Simulation summary

According to PBEsol+DMFT, Mo$_{3}$WSeS$_{7}$ (space group Cm, monoclinic) has a largest long-lived d-shell local moment in the paramagnetic state of 0.000 μB and a largest instantaneous d-shell moment m$_{inst}$ of 1.733 μB. At the PBEsol+DMFT level, YTiAu$_{2}$Ge$_{2}$ (space group P3m1, trigonal) shows a largest long-lived d-shell local moment in the paramagnetic state of 0.683 μB, a largest instantaneous d-shell moment m$_{inst}$ of 1.755 μB and a quasiparticle mass enhancement of 1.498. According to PBEsol+DMFT, Fe$_{2}$Ni (space group Cmcm, orthorhombic) has a largest long-lived d-shell local moment in the paramagnetic state of 1.688 μB, a largest instantaneous d-shell moment m$_{inst}$ of 2.324 μB and a quasiparticle mass enhancement of 3.588. According to PBEsol+DMFT, FeCo7 (space group Fmmm) has a largest long-lived d-shell local moment in the paramagnetic state of 1.893 μB and a largest instantaneous d-shell moment m$_{inst}$ of 2.432 μB. At the PBEsol+DMFT level, Cs$_{2}$NbBr$_{2}$I$_{4}$ (space group I4/mmm, tetragonal) shows a largest long-lived d-shell local moment in the paramagnetic state of 0.984 μB and a largest instantaneous d-shell moment m$_{inst}$ of 1.720 μB. According to PBEsol+DMFT, Ba$_{2}$RuInO$_{6}$ (space group Fm$\bar{3}$m, cubic) (remark: not the ground state) has a largest long-lived d-shell local moment in the paramagnetic state of 2.389 μB and a largest instantaneous d-shell moment m$_{inst}$ of 2.701 μB. According to PBEsol+DMFT, CuV$_{3}$O$_{8}$ (space group C2/m, monoclinic) (+0.5% equibiaxial strain in (010)) has a largest long-lived d-shell local moment in the paramagnetic state of 0.953 μB and a largest instantaneous d-shell moment m$_{inst}$ of 1.568 μB. According to PBEsol+DMFT, PtRh (space group P4/mmm) has a largest long-lived d-shell local moment in the paramagnetic state of 0.205 μB, a largest instantaneous d-shell moment m$_{inst}$ of 1.308 μB and a quasiparticle mass enhancement of 1.163. At the PBEsol+DMFT level, TiWCo8Al2 (space group P3m1) shows a largest long-lived d-shell local moment in the paramagnetic state of 0.476 μB and a largest instantaneous d-shell moment m$_{inst}$ of 1.611 μB. According to PBEsol+DMFT, TiAuZnAl (space group Pmmm, orthorhombic) has a largest long-lived d-shell local moment in the paramagnetic state of 0.256 μB, a largest instantaneous d-shell moment m$_{inst}$ of 1.714 μB and a quasiparticle mass enhancement of 1.210. According to PBEsol+DMFT, Cu$_{2}$MnI$_{4}$ (space group I$\bar{4}$2m, tetragonal) has a largest long-lived d-shell local moment in the paramagnetic state of 4.851 μB and a largest instantaneous d-shell moment m$_{inst}$ of 4.866 μB. According to PBEsol+DMFT, RuCoPbO$_{6}$ (space group P312, trigonal) has a largest long-lived d-shell local moment in the paramagnetic state of 1.158 μB and a largest instantaneous d-shell moment m$_{inst}$ of 1.977 μB. At the PBEsol+DMFT level, the (001) facet of Mg$_{4}$Co (space group C2/c, monoclinic) (3.9-Å-thick slab) shows a largest long-lived d-shell local moment in the paramagnetic state of 0.570 μB, a largest instantaneous d-shell moment m$_{inst}$ of 1.335 μB and a quasiparticle mass enhancement of 1.743. At the PBEsol+DMFT level, nickel monosilicide (NiSi) (space group P4/nmm, tetragonal) (lattice fixed to that of PdSi) shows a largest long-lived d-shell local moment in the paramagnetic state of 0.045 μB, a largest instantaneous d-shell moment m$_{inst}$ of 0.998 μB and a quasiparticle mass enhancement of 1.196. According to PBEsol+DMFT, Cu$_{2}$CrSiSe$_{4}$ (space group Fmm2, orthorhombic) has a largest long-lived d-shell local moment in the paramagnetic state of 4.442 μB and a largest instantaneous d-shell moment m$_{inst}$ of 4.510 μB. According to PBEsol+DMFT, Fe$_\text{Ni}$ (next to 12 Ni) in Ni$_{7}$Zn (space group Fm$\bar{3}$m, cubic) (on 1 of 28 sublattice sites) has a largest long-lived d-shell local moment in the paramagnetic state of 2.323 μB and a largest instantaneous d-shell moment m$_{inst}$ of 2.631 μB. According to PBEsol+DMFT, CaRhCoP2 (space group I-4m2) (at 8 GPa) has a largest long-lived d-shell local moment in the paramagnetic state of 0.358 μB, a largest instantaneous d-shell moment m$_{inst}$ of 1.395 μB and a quasiparticle mass enhancement of 1.451. According to PBEsol+DMFT, NiPt$_{2}$Zn (space group P4/mmm, tetragonal) has a largest long-lived d-shell local moment in the paramagnetic state of 0.383 μB, a largest instantaneous d-shell moment m$_{inst}$ of 1.037 μB and a quasiparticle mass enhancement of 1.714. According to PBEsol+DMFT, CuCrO2 (space group P63/mmc) has a largest long-lived d-shell local moment in the paramagnetic state of 2.915 μB and a largest instantaneous d-shell moment m$_{inst}$ of 3.058 μB.